First-principles data

r2SCAN+U and HSE06 gives monoclinic MoAlCa2O6 [No. 14] a strongest infrared line of 334 cm-1, a strongest infrared line's intensity of 1421 km/mol, a total infrared intensity of 11834 km/mol and a highest polar longitudinal frequency of 809 cm-1.

r²SCAN gives triclinic Mo4La3O16F [No. 2] a strongest infrared line of 867 cm-1, a strongest infrared line's intensity of 2677 km/mol, a total infrared intensity of 19554 km/mol and a highest polar longitudinal frequency of 991 cm-1.